Q: What does TASK give for M'-type gadolinium tantalate?
A: The largest on-site spin moment is 6.748 μ_B.

Task: estimate the DD-r²SCANH result for Ti substituting for Bi in Bi2S3O12 (C2/c) (1 in 4) (remark: doubtful: differences from other cells or methods may come from unequal k-meshes, smearings or other settings).
Answer: largest on-site spin moment 0.816 μ_B

Q: What does PBEsol+SOC give for Cu2NiO2 (C2/c) (spins up-up-down-down)?
A: The largest on-site spin moment is 1.279 μ_B, the highest atom-resolved orbital moment m_L in absolute value is 0.143 μ_B and the energy measured from the state obtained with initially parallel spins is 16.94 meV per Ni atom.

Q: What does HSE06 give for CuNiO2 (copper nickel oxide) (C2/m, monoclinic) (biaxial ε_∥ = -0.5%, (001) plane) (remark: doubtful)?
A: The largest on-site spin moment is 1.659 μ_B.